| compound | symmetry | functional | result |
|---|---|---|---|
| Hf3CoNi2Al3 | P-62m | BLYP | unit-cell volume (9 atoms) 145.3 Å³ |
| lautite (CuAsS) | Pnma | PBE | unit cell volume (Z = 4) 241.0 Å³; volume per atom 20.09 Å³ |
| NbTi3Si2Ge2 | Pmmm | PET-OMat-S (machine-learned potential) | volume of the conventional unit cell 126.4 Å³; number of atoms in the cell 8 |
| hexagonal zirconium diphosphide (ZrP2) | P6/mmm, hexagonal | LDA | volume of the conventional unit cell (Z = 1) 46.91 Å³; volume per atom 15.64 Å³ |
| L12 VPt3 | - | MEAM (force field) | unit cell volume (Z = 1) 57.72 Å³; volume per atom 14.43 Å³ |
| tetragonal WCo3Al2 | P4/mmm, tetragonal | r²SCAN | conventional cell volume 70.37 Å³; number of atoms in the cell 6; volume per atom 11.73 Å³ |
| BaBiO3 | Pm-3m | SevenNet-l3i5 (machine-learned potential) | conventional cell volume (Z = 1) 86.70 Å³ |
| CdO | P63/mmc | optB88-vdW | unit cell volume (Z = 2) 72.80 Å³ |
| double perovskite K2LiInF6 | - | HSE06 | cell volume V 569.6 Å³; number of formula units Z 4; volume per atom 14.24 Å³ |
| cubic KBaCoF6 | F-43m, cubic | r2SCAN+U | unit cell volume 515.5 Å³; number of formula units Z 4; volume per atom 14.32 Å³ |
| hexagonal sodium oxide (Na2O) | P6_3/mmc, hexagonal | SevenNet-0 (machine-learned potential) | cell volume V 79.88 Å³; number of formula units Z 2; volume per atom 13.31 Å³ |
| orthorhombic CsLaSi4 | C222_1, orthorhombic | PET-OMat-S (machine-learned potential) | unit cell volume (24 atoms) 593.1 Å³; volume per atom 24.71 Å³ |
| Zr2TaC3 | P-3m1 | PBEsol | unit-cell volume (6 atoms) 72.35 Å³ |
| cubic titanium disilicide (TiSi2) | Fm-3m, cubic | LAK | volume of the unit cell (Z = 4) 213.0 Å³ |
| monoclinic K2Tl2OsO6 | C2/m, monoclinic | r²SCAN | unit cell volume (22 atoms) 410.3 Å³ |
| rhombohedral Pb2AsI | R-3m, rhombohedral | PBEsol | unit cell volume (hexagonal axes, Z = 3) 382.3 Å³ |